DFT results

amorphous C-H (20 at.% H, balance C, mass density 2.340 g cm⁻³); r²SCAN+rVV10 (remark: a learned potential made the glass; this method failed its lab check; its conductivities tend to be low); Allen-Feldman thermal conductivity at 100 K 0.412 W/m·K; Allen-Feldman thermal conductivity at 150 K 0.742 W/m·K; Allen-Feldman thermal conductivity at 200 K 1.07 W/m·K; Allen-Feldman thermal conductivity at 250 K 1.35 W/m·K; Allen-Feldman thermal conductivity at 400 K 1.97 W/m·K; Allen-Feldman thermal conductivity at 500 K 2.22 W/m·K
Ag2ClF2 (Fddd); r2SCAN; Ag–F nearest-neighbor distance 2.22 Å; Ag–Cl nearest-neighbor distance 2.48 Å
K2MnHfSe4 (P2/m); r²SCAN+rVV10; enthalpy of formation -1.40 eV per atom
LaRhZnSi2 (I-4m2); r2SCAN; Rh–Si nearest-neighbor distance 2.47 Å; Zn–Si nearest-neighbor distance 2.47 Å; La–Si nearest-neighbor distance 3.19 Å
ZrZn2Ga3 (Cmmm); r2SCAN; L* 84; CIELAB a* -2; colour coordinate b* 0.00; chroma C* 2
C7H8Br2 (P-1); r²SCAN+rVV10; distance to the convex hull 122 meV/atom; cohesive energy of the solid 4.50 eV per atom; calculated density 2.09 g/cc
HfNi4As2 (P42/mnm); r2SCAN; unscreened intraband plasma energy 3.39 eV; minimum Drude plasma frequency over polarization directions 3.08 eV; solar absorptance α_s (opaque) 45 %; light transmittance τ_v of a 10 nm layer 32 %; average interband ε₂ between 800 and 2500 nm 39
Cs3AcU2Te6 (C2/m); HSE06; theoretical smallest direct band-gap energy E_g,dir 1.35 eV
DyAu3Al7(01-12) surface (R-3c), outermost layer a half layer of Al, subsurface Al and AuAl; r2SCAN; vacuum work function 4.35 eV
Zn2(BO3)(OH) (P21); r2SCAN; upper-bound estimate of the polarization reversal barrier E_b 199 meV/atom; potential-well depth of the polar phase (upper limit) 199 meV/atom; upper bound on the ideal switching field 295 MV/cm; energy of the nonpolar reference structure relative to the polar phase 199 meV/atom
Pb4AsP3 (P-1); perturbation theory (r²SCAN); high-frequency dielectric constant ε_∞ used in the AMSET calculation 16.2
Li2VF5·H2O (P-1); HSE06; theoretical band gap 3.70 eV
YScUO6 (P-31c); r2SCAN; enthalpy of formation -3.60 eV per atom
CaI2/GaGeTe bilayer; HSE06 with r²SCAN's spin-orbit shift; theoretical bandgap of GaGeTe 1.58 eV; theoretical bandgap of CaI2 4.65 eV
HfRhGa(10-10) surface (P-62m), outermost layer a half layer of HfRhGa, subsurface Ga; r2SCAN; isotropic surface stress f (tensile positive) 1.2 N/m
KAg3Mn(CN)6 (P312); r2SCAN; magnetic moment per atom 0.00 μB/atom
brannerite-type MgV2O6 (C2/m), V on Mg's site; r²SCAN with HSE06 band edges; free-to-bound emission linewidth at 300 K (electron capture in charge state +2) 0.46 eV
SrYGa (P4/nmm); MACE-MPA-0 (machine-learned potential); lowest q = 0 optical phonon frequency ν_opt (minus sign if imaginary) 68.51 1/cm
InPO4 (I41/amd); r2SCAN; m_e* in the ab plane 0.39 m0; electron effective mass along [001] 0.34 m0
Li3LaSe3 (R-3); r2SCAN; theoretical smallest direct band-gap energy E_g,dir 3.20 eV
Nb2C (P-3m1), at 300 K; r2SCAN; Λ_median of heat-carrying phonons 210 nm; median group velocity of heat-carrying phonons 2.7 km/s; κ-weighted median phonon relaxation time 44 ps
ZrS (P4/nmm); r2SCAN; average net Bader charge per Zr atom 1.48 e; average net Bader charge per S atom -1.48 e
HfTi3Bi2As2 (P3m1); r2SCAN; ρλ along the worst axis 50.6 ×10⁻¹⁶ Ω m²
LaPd2Ga2 (P4/nmm); r2SCAN; principal component of the electric field gradient at the lanthanum site 2.34 ×10²¹ V/m²; quadrupole asymmetry parameter for lanthanum 0.00; unsigned quadrupole coupling constant (QCC) of La 11.7 MHz; highest zero-field quadrupole resonance frequency of the La nuclei 2.50 MHz